Computed values

According to r2SCAN meta-GGA, La2Ga3Sn3 in Pmmm has an absorptive part of the interband relative permittivity at 3 eV of 11 and an absorptive part of the interband relative permittivity at 5 eV of 7.1. According to r2SCAN meta-GGA, Ca4InSi3 in Pmm2 has a modulus of rigidity of 37.9 GPa, a modulus of elasticity in tension of 90.7 GPa, a Poisson's ratio σ of 0.20, a density of 2.91 g/cm³, a bulk modulus of 50.0 GPa and an A^U of 0.09. At the r2SCAN meta-GGA level, Pd7Cu2 in P-31m shows a volume-normalised absorption cross-section of a small spherical particle in water over 400–700 nm of 17 μm²/μm³ and a volume-normalised absorption cross-section of a small spherical particle in water over 700–1350 nm of 3.3 μm²/μm³. According to r²SCAN+rVV10, NbS2BrCl in P-1 has an effective mass of electrons in the layer plane of 1.1 m_0, an electron DOS mass m_de of 2.6 m_0, an effective DOS N_c (T = 300 K) of 1.1e+20 per cm³, an energy difference between the first and second conduction bands of 0.43 eV, a hole eff. mass of 2.5 m_0 and a m_h* (∥ layers) of 4.1 m_0. At the HSE06 hybrid DFT level, Hf on La's site next to Sr on La's site in hexagonal La2O3 in P-3m1 shows a binding energy for Fermi level in the middle of the gap (positive if bound) of 0.20 eV. According to r2SCAN meta-GGA, CuMgGeO4 in Imma has an elastic stiffness C11 of 275 GPa, an elastic stiffness C12 of 66.8 GPa, an elastic stiffness C13 of 144 GPa, an elastic stiffness C22 of 350 GPa, an elastic stiffness C23 of 128 GPa and an elastic stiffness C33 of 229 GPa. At the HSE06 hybrid DFT level, K2LaBiS4 in P2/m shows a calculated direct band gap of 2.92 eV, a calculated SOC-corrected band gap of 2.29 eV and a calculated lowest direct bandgap including spin-orbit interaction of 2.40 eV. According to r2SCAN meta-GGA, LiZn3GaO5(1 2 0) in Pna21 has a surface formation energy of 1.1 J m⁻².